Computed values

SnFe₃Ge [R-3m]
functional: r2SCAN
√⟨u²⟩ per Cartesian component for Fe at 298 K: 0.078 Å
√⟨u²⟩ per Cartesian component for Sn at 298 K: 0.081 Å
√⟨u²⟩ per Cartesian component for Ge at 298 K: 0.080 Å

PdNaPS₄ [I4/mcm]
functional: r2SCAN
√⟨u²⟩ per Cartesian component for Na at 298 K: 0.209 Å
√⟨u²⟩ per Cartesian component for Pd at 298 K: 0.124 Å
√⟨u²⟩ per Cartesian component for P at 298 K: 0.124 Å
√⟨u²⟩ per Cartesian component for S at 298 K: 0.140 Å